[DFT (r2SCAN)] LiSnP (space group R3m): cell volume (hexagonal axes, 9 atoms) = 218.3 Å³
[DFT (r2SCAN)] InGa2AlO6 (space group C2/c): cell volume V (40 atoms) = 440.4 Å³
[DFT (r2SCAN)] Ca8Bi3SbO2 (space group Amm2): cell volume (Z = 2) = 738.4 Å³
[MACE-MPA-0 (machine-learned potential)] Rb4HfSe4 (space group P-43m): volume of the unit cell = 337.7 Å³, number of formula units Z = 1
[DFT (r2SCAN)] Na2MnCl4 (space group Pbam): cell volume V = 314.6 Å³, number of formula units Z = 2
[r²SCAN+U] Ni3CoO4 (space group Cmmm): unit cell volume = 148.5 Å³, number of atoms in the cell = 16, volume per atom = 9.280 Å³
[DFT (r2SCAN)] La2RhPtP2 (space group P-6m2): unit cell volume = 126.3 Å³, number of atoms in the cell = 6
[HISS] TaAlCu4 (space group F-43m): unit cell volume = 318.6 Å³, number of atoms in the cell = 24
[r²SCAN+rVV10] LiSO3F (space group C2/m): conventional cell volume = 292.3 Å³, number of atoms in the cell = 24
[rev-vdW-DF2] SnSeTe (space group P-3m1): unit-cell volume = 174.0 Å³, number of formula units Z = 2
[BEEF-vdW] Y2AlSi3 (space group Imm2): unit cell volume = 236.6 Å³, number of formula units Z = 2
[r²SCAN+D3(BJ)-ATM] Ti2AlC (space group R3m): volume of the unit cell (hexagonal axes) = 164.7 Å³, number of formula units Z = 3
[r²SCAN+rVV10] WTe3Se8 (space group R-3m): volume of the conventional unit cell (hexagonal axes, Z = 3) = 978.6 Å³
[DFT (PBEsol)] Sn9Pb3O16 (space group C222): cell volume V (Z = 2) = 976.1 Å³
[SG4] YSc2Rh3Ni3In3 (space group Imm2): volume of the unit cell (24 atoms) = 387.6 Å³
[DFT (LDA)] In2Ga2AlSb5 (space group R3m): unit cell volume (hexagonal axes) = 908.5 Å³, number of formula units Z = 3
[OFR2] LuIrCoIn (space group F-43m): unit cell volume (Z = 4) = 263.4 Å³
[r²SCAN+rVV10] MgSb2SiTe6 (space group P-1): unit cell volume (Z = 4) = 1249 Å³
[DFT (LDA)] SnPbSe2 (space group P4/mmm): unit cell volume = 105.1 Å³, number of formula units Z = 1
[DFT (r2SCAN)] SrMgGa3 (space group I-4m2): unit cell volume (10 atoms) = 220.1 Å³
[r²SCAN+rVV10] KGeH3 (space group Cm): cell volume (Z = 2) = 175.1 Å³, volume per atom = 17.51 Å³
[PET-OMat-S (machine-learned potential)] Li2CoSnS4 (space group I-42m): unit cell volume = 335.9 Å³, number of formula units Z = 2
[r²SCANh] Ir7VN16 (space group P1): unit cell volume = 217.0 Å³, number of formula units Z = 1
[Stillinger-Weber (force field)] CdZnSSe (space group Pmm2): cell volume = 94.99 Å³, number of formula units Z = 1
[DFT (PBEsol)] TiVSi4 (space group F222): conventional cell volume = 313.9 Å³, number of atoms in the cell = 24
[DFT (PBEsol)] La2AuSi (space group Pmmm): unit cell volume (Z = 1) = 99.27 Å³
[SevenNet-l3i5 (machine-learned potential)] Sc2CuS2Te2O14 (space group P-1): conventional cell volume = 288.5 Å³, number of formula units Z = 1
[DFT (r2SCAN)] Ga3P4H3 (space group Cm): cell volume = 340.8 Å³, number of formula units Z = 2
[DFT (r2SCAN)] La8Au2Zn (space group C2/m): volume of the conventional unit cell = 686.4 Å³, number of atoms in the cell = 22
[DFT (PBEsol)] CaZn2GaAl (space group I-4m2): volume of the unit cell = 184.4 Å³, number of atoms in the cell = 10
[DFT (PBEsol)] K3Rb3H4Br2 (space group C2): volume of the conventional unit cell (24 atoms) = 706.7 Å³
[DFT (r2SCAN)] RuCu2Zn5 (space group I4/mmm): conventional cell volume (16 atoms) = 207.0 Å³